First-principles data

We ran r2SCAN+rVV10 on ordered scheelite-type Bi3FeMo2O12 and found that its cell volume V is 977.0 Å³ and its number of formula units Z is 4.

We ran PBEsol on In6AlSb7 (I-4m2) and found that its unit cell volume is 946.2 Å³ and its number of atoms in the cell is 28.

We ran r2SCAN on Cu3Sn (Pm-3m) and found that its volume of the conventional unit cell (Z = 1) is 56.12 Å³.

When Hg2ZnTeS2 (Imm2) is calculated with PET-OMat-S+D3(BJ) (machine-learned potential), the unit cell volume is 317.3 Å³ and the number of formula units Z is 2.

We ran r2SCAN on Lu2Si2O7 (C2/m) and found that its cell volume V (22 atoms) is 277.5 Å³.

We ran MACE-MPA-0 (machine-learned potential) on Zn2SiGeP4 (Pc) and found that its unit-cell volume is 322.3 Å³ and its number of formula units Z is 2.

When Ta2O5 (P6/mmm) is calculated with HSE06, the volume of the unit cell (Z = 1) is 144.3 Å³.

We ran r2SCAN+rVV10 on BaHg3Sc2Os2O12 (Pn-3) and found that its cell volume is 495.2 Å³ and its number of atoms in the cell is 40.

When cubic CsCaBr3 is calculated with r2SCAN, the cell volume (5 atoms) is 186.0 Å³.

When RuPt3Al4 (P4/mmm) is calculated with PBEsol, the unit cell volume (Z = 1) is 111.5 Å³.

We ran r2SCAN+D3(BJ)-ATM on KNa2ZnH5 (Immm) and found that its conventional cell volume is 226.6 Å³, its number of formula units Z is 2 and its volume per atom is 12.59 Å³.

When Sr4As2O (I4/mmm) is calculated with PBEsol, the unit cell volume (Z = 2) is 376.0 Å³.

When Mn2RhB2 (Cmmm) is calculated with HSE06, the unit-cell volume is 106.0 Å³ and the number of atoms in the cell is 10.

When L12 Pd3Sn is calculated with PET-OMat-S (machine-learned potential), the unit cell volume (4 atoms) is 65.90 Å³.

When HfV5N6 (P-6m2) is calculated with r2SCAN, the cell volume (Z = 1) is 108.5 Å³.

We ran r2SCAN on AgAlSiTe4 (I-4) and found that its volume of the unit cell (14 atoms) is 436.0 Å³.

We ran MACE-MPA-0 (machine-learned potential) on LiSnNO (Pmmn) and found that its unit-cell volume is 88.52 Å³, its number of formula units Z is 2 and its volume per atom is 11.06 Å³.

We ran PBE on zinc-blende AlAs (F-43m) and found that its cell volume V is 188.5 Å³, its number of atoms in the cell is 8 and its volume per atom is 23.56 Å³.

When NaAcRe2O6 (Pmma) is calculated with r2SCAN, the cell volume V (Z = 2) is 250.8 Å³.

We ran MACE-MPA-0 (machine-learned potential) on InGa4Al2As7 (R3m) and found that its cell volume V (hexagonal axes, Z = 3) is 1024 Å³ and its volume per atom is 24.38 Å³.

We ran r2SCAN on V7Ge (I4/mmm) and found that its conventional cell volume (Z = 2) is 214.5 Å³.

When LiBiO3 (R-3c) is calculated with PBEsol, the cell volume V (hexagonal axes, 30 atoms) is 359.8 Å³.

When AgAu4PbSn2 (Pmm2) is calculated with SG4, the unit cell volume is 165.8 Å³ and the number of formula units Z is 1.

We ran r2SCAN on Zr2NbSe (P4/nmm) and found that its unit-cell volume (Z = 2) is 171.4 Å³ and its volume per atom is 21.42 Å³.